DFT results

hexagonal Hf6IrAl2 [P-62m, No. 189] by r2SCAN meta-GGA → σ_abs/V for a small spherical nanoparticle in water at λ = 400–700 nm 14 μm²/μm³, σ_abs/V for a small spherical nanoparticle in water at λ = 700–1350 nm 5.5 μm²/μm³
tetragonal MgAl2SnP4 [I-4, No. 82] by DD-RSH-CAM with spin-orbit coupling → theoretical band gap 2.34 eV
tetragonal ZnIn2SnSb4 [I-42m, No. 121], at 600 K by r2SCAN+rVV10 → κ_lat 4.7 W/mK, lattice thermal conductivity without isotope scattering 4.7 W/mK, lattice thermal conductivity at a grain size of 100 nm 2.5 W/mK, lattice heat diffusivity 3.7 mm²/s, heat capacity at constant volume (Cv) 1.25 MJ/(m³ K), anharmonic phonon linewidth as a percentage of phonon frequency (weighted by heat capacity) 2.3
tetragonal Cs2V4O9 [I-42d, No. 122] by r2SCAN+U → magnetic moment 0.00 Bohr magnetons per atom
orthorhombic CsGaSb4 [Pnma, No. 62] by r2SCAN+rVV10 → K0 26 GPa
Be2(BO3)Cl [R-3c] by r2SCAN meta-GGA → in-plane (ab) electron effective mass 0.52 m₀, me*[001] 0.50 m₀
trigonal RbU(PO4)2 [P-3m1, No. 164] by r2SCAN+U → 4p-projected electron count per Rb site in the occupied bands 6.0, DOS-weighted average of E − E_VBM over occupied Rb 4p states -8.17 eV, 6d-projected electron count per U site in the occupied bands 1.6, DOS-weighted average of E − E_VBM over occupied U 6d states -4.43 eV, 5f-projected electron count per U site in the occupied bands 2.5, DOS-weighted average of E − E_VBM over occupied U 5f states -1.54 eV
Mo3Rh [Pm-3n], +1.5% biaxial strain in the (110) plane, other dimensions held by MACE-MPA-0 (machine-learned potential) → strain energy 11.70 meV atom⁻¹, half-trace of the in-plane stress tensor (compression negative) 7.680 GPa
CsYbInSe3 [Cmcm] by r2SCAN+rVV10 → total spin magnetic moment with spin-orbit coupling 0.10 μB per formula unit
delafossite copper indium oxide [R-3m, No. 166] by r2SCAN meta-GGA → C11 190 GPa, C12 81.0 GPa, C13 110 GPa, C33 349 GPa, C44 18.7 GPa, C14 0.0 GPa
Au(100) (Fm-3m)/Y2GeO5(10-1) (C2/c) by r2SCAN+rVV10 → shortest interatomic distance across the interface 2.25 angstrom, interface dipole Δ 0.206 eV
triclinic HgIn2SeTe3 [P1, No. 1] by HSE06 hybrid DFT → volume 34.6 Å³ per atom
orthorhombic La5Sb2As2 [Cmce, No. 64] by r2SCAN+rVV10 → ρλ product along the least favorable axis 37.1 ×10⁻¹⁶ Ω m²
half-Heusler LiMgBi by PET-OMAD-S (machine-learned potential) (remark: without LO-TO splitting) → highest-frequency Γ mode without LO–TO splitting 251 cm⁻¹
beta-magnesium molybdate, O-site Cl, site 8j at 0.14 0.36 0.61, in the growth that favours it most by r2SCAN with HSE06 band edges → formation energy at the VBM for charge state +1 -1.92 eV, formation energy at the VBM for charge state 0 1.42 eV, formation energy at the VBM for charge state -1 6.07 eV
zircon-type scandium orthovanadate [I41/amd, No. 141] by strained cells' stresses (r2SCAN) → longitudinal (P-wave) modulus fed into AMSET 227 GPa
trigonal Mg2SeS [P3m1, No. 156] by r2SCAN meta-GGA → optical dielectric constant 4.01, ionic contribution to the dielectric constant 2.58, refraction index 2.00, optical birefringence 0.021, below-bandgap Fresnel reflectance 0.111, electronic polarisability 11.7 Å³ per formula unit
monoclinic SrCaSn [P21/m, No. 11] by r2SCAN shifted to the HSE06 gap → static refractive index n(0) 3.68, optical dielectric constant 13.5, refractive index at 589 nm 4.31, optical anisotropy Δn in the long-wavelength limit 0.087, birefringence (λ = 589 nm) 0.923, direct absorption onset at α = 1 μm⁻¹ 0.73 eV
CeNi2Sn2 [I4/mmm] by r2SCAN meta-GGA → wavelength of the reflectance dip 560 nm, dip reflectance 34 %
monoclinic Na2SnO3 (disodium tin trioxide) [C2/c, No. 15], (13-3) surface plane, O termination above Na2SnO by r2SCAN meta-GGA → energy of occupied surface states above the valence band maximum 0.39 eV, energy separation of unfilled surface states below the conduction-band bottom 0.19 eV, half the trace of the surface stress tensor (tensile positive) 1.4 N/m
γ-tellurium(IV) oxide, Te-site Sn by HSE06 hybrid DFT (remark: further charges may be stable) → (0/2-) charge transition level above the VBM 2.29 eV, (0/2-) charge transition level below the CBM 1.95 eV
monoclinic Ba2Sn3O8 [C2/m, No. 12], Sn-on-Ba antisite by r2SCAN with HSE06 band edges (remark: further charges may be stable) → ZPL energy for electron capture by the +2 charge state 2.14 eV, Franck–Condon shift for electron capture at charge +2 1.42 eV, ⟨ħω⟩ (e⁻ capture, initial q = +2) 29 meV, lower limit on the Huang–Rhys factor for electron capture by a center of charge +2 49.9, classical barrier for nonradiative electron capture in the +2 charge state 0.09 eV, vertical emission energy for radiative electron capture by the +2 state 0.71 eV
monoclinic Hf3Te4 [C2/m, No. 12] by HSE06 hybrid DFT → theoretical band gap 0.00 eV
orthorhombic Pb3Si5 [Pmm2, No. 25] by HSE12s → DOS near EF (about ±0.4 eV) 0.180 states/eV per atom, highest Γ-point phonon frequency of the simulation cell 460.1 cm⁻¹
Al3InGa4P6Sb2 [Pm] by PET-OMat-S (machine-learned potential) → formation energy -0.35 eV atom⁻¹
rhombohedral LaAuO [R-3m, No. 166] by r2SCAN meta-GGA → minimum La–O interatomic distance 2.40 angstrom, nearest-neighbour Au–Au distance 2.78 angstrom
BaPtGe3 [I4mm] by r2SCAN meta-GGA → DOS at EF with SOC 0.30 per eV per atom
orthorhombic WGe2 (tungsten digermanide) [Pnma, No. 62] by HSE06+SOC → intrinsic conductivity per unit relaxation time (σ/τ) at T = 300 K 33 ×10¹⁸ per Ω m s, intrinsic conductivity per unit relaxation time (σ/τ) at T = 600 K 35 ×10¹⁸ per Ω m s, intrinsic conductivity per unit relaxation time (σ/τ) at T = 900 K 38 ×10¹⁸ per Ω m s
tetragonal GeSi3 [I-42d, No. 122] by HSE06 hybrid DFT → magnetic moment 0.00 Bohr magnetons per atom
orthorhombic TlLiCu2Br4 [I222, No. 23] by DFT (PBEsol) → volume 26.6 Å³ per atom
Nb3Te(110) (Pm-3n)/K2S(110) (Fm-3m) by r2SCAN+rVV10 (remark: this method failed a lab check: work of separation) → ideal work of separation 1.52 J/m²
trigonal Mg2SiO4 (dimagnesium silicate) [P-3m1, No. 164], +2% biaxial strain in the (0001) plane by r2SCAN meta-GGA → total (electronic + ionic) dielectric constant 8.8; vs experimental value: unstrained Mg2SiO4 (forsterite, Pnma): static permittivity 6.3 (commercial microwave dielectric ceramic)